When La2Co5B4 [C2/m] is calculated with r2SCAN, the La 5d orbital occupancy per atom is 2.3, the EF-referenced center of mass of the occupied La 5d partial DOS is -2.71 eV, the La 4f orbital occupancy per atom is 0.2, the EF-referenced center of mass of the occupied La 4f partial DOS is -1.74 eV, the Co 3d orbital occupancy per atom is 7.8 and the EF-referenced center of mass of the occupied Co 3d partial DOS is -2.00 eV. We ran r2SCAN on cubic Al1 Cr1 Fe1 Hf1 [F-43m] and found that its Hf 5d orbital occupancy per atom is 3.3, its Hf 5d-band center vs. VBM (occupied states) is -2.21 eV, its Cr 3d orbital occupancy per atom is 5.0, its Cr 3d-band center vs. VBM (occupied states) is -2.31 eV, its Fe 3d orbital occupancy per atom is 7.0 and its Fe 3d-band center vs. VBM (occupied states) is -1.30 eV. When hexagonal In2 La3 Mg3 Pd1 [P-62m] is calculated with r2SCAN, the La 5d orbital occupancy per atom is 2.3, the EF-referenced center of mass of the occupied La 5d partial DOS is -1.39 eV, the La 4f orbital occupancy per atom is 0.1, the EF-referenced center of mass of the occupied La 4f partial DOS is -1.08 eV, the Pd 4d orbital occupancy per atom is 9.4 and the EF-referenced center of mass of the occupied Pd 4d partial DOS is -3.05 eV. We ran r2SCAN on K2CaRhO4 [P2/m] and found that its K 3p orbital occupancy per atom is 5.9, its EF-referenced center of mass of the occupied K 3p partial DOS is -13.84 eV, its Rh 4d orbital occupancy per atom is 7.1, its EF-referenced center of mass of the occupied Rh 4d partial DOS is -3.25 eV, its O 2p orbital occupancy per atom is 5.1 and its EF-referenced center of mass of the occupied O 2p partial DOS is -3.00 eV. When tetragonal Ge3 Ni12 Zn1 [P4/mmm] is calculated with r2SCAN, the Ge 4p orbital occupancy per atom is 3.1 and the EF-referenced center of mass of the occupied Ge 4p partial DOS is -4.96 eV. We ran r2SCAN+U on K3CrF6 [Fm-3m] and found that its K 3p orbital occupancy per atom is 6.0, its K 3p-band center vs. VBM (occupied states) is -12.17 eV, its Cr 3d orbital occupancy per atom is 3.9, its Cr 3d-band center vs. VBM (occupied states) is -2.02 eV, its F 2p orbital occupancy per atom is 5.7 and its F 2p-band center vs. VBM (occupied states) is -3.52 eV. When CsLaCuF6 [Imma] is calculated with r2SCAN+U, the Cs 5p orbital occupancy per atom is 6.0, the Cs 5p-band center vs. VBM (occupied states) is -5.54 eV, the La 5d orbital occupancy per atom is 0.9, the La 5d-band center vs. VBM (occupied states) is -3.44 eV, the La 4f orbital occupancy per atom is 0.2 and the La 4f-band center vs. VBM (occupied states) is -2.61 eV. We ran r2SCAN+U on orthorhombic LaCrO3 (lanthanum chromium oxide) [Pnma] and found that its O 2p orbital occupancy per atom is 4.9 and its O 2p-band center vs. VBM (occupied states) is -3.16 eV. When rhombohedral Br12 Co1 La7 [R-3] is calculated with r2SCAN+rVV10, the La 5d orbital occupancy per atom is 1.9, the La 5d-band center vs. VBM (occupied states) is -3.16 eV, the La 4f orbital occupancy per atom is 0.2, the La 4f-band center vs. VBM (occupied states) is -2.74 eV, the Co 3d orbital occupancy per atom is 7.7 and the Co 3d-band center vs. VBM (occupied states) is -2.14 eV. When HfGaGe [Cmcm] is calculated with r2SCAN, the Ge 4s orbital occupancy per atom is 1.3, the EF-referenced center of mass of the occupied Ge 4s partial DOS is -8.84 eV, the Ge 4p orbital occupancy per atom is 2.7 and the EF-referenced center of mass of the occupied Ge 4p partial DOS is -3.54 eV. When L21 Fe2VSn is calculated with r2SCAN, the Sn 5p orbital occupancy per atom is 3.3 and the EF-referenced center of mass of the occupied Sn 5p partial DOS is -4.36 eV. When LaMg2In2 [P4/nmm] is calculated with r2SCAN, the In 5p orbital occupancy per atom is 2.9 and the EF-referenced center of mass of the occupied In 5p partial DOS is -1.82 eV. We ran r2SCAN+rVV10 on orthorhombic Al1 As3 Sr3 [Pnma] and found that its Al 3p orbital occupancy per atom is 1.9, its As 4s orbital occupancy per atom is 1.7, its As 4s-band center vs. VBM (occupied states) is -9.85 eV, its As 4p orbital occupancy per atom is 4.6 and its As 4p-band center vs. VBM (occupied states) is -1.58 eV. We ran r2SCAN on TlBC4N4 [I41/a] and found that its Tl 6s orbital occupancy per atom is 2.0, its Tl 6s-band center vs. VBM (occupied states) is -1.33 eV, its Tl 6p orbital occupancy per atom is 0.4, its Tl 6p-band center vs. VBM (occupied states) is -2.55 eV, its B 2p orbital occupancy per atom is 2.3 and its B 2p-band center vs. VBM (occupied states) is -5.64 eV. When rhombohedral Fe1 O12 P3 Ti1 Zn1 [R3c] is calculated with r2SCAN+U, the Zn 3d orbital occupancy per atom is 10, the Zn 3d-band center vs. VBM (occupied states) is -4.43 eV, the Fe 3d orbital occupancy per atom is 5.6, the Fe 3d-band center vs. VBM (occupied states) is -5.49 eV, the Ti 3d orbital occupancy per atom is 1.9 and the Ti 3d-band center vs. VBM (occupied states) is -4.08 eV. We ran r2SCAN on YCu4Ge2 [P42/mnm] and found that its Ge 4p orbital occupancy per atom is 3.5 and its EF-referenced center of mass of the occupied Ge 4p partial DOS is -3.24 eV.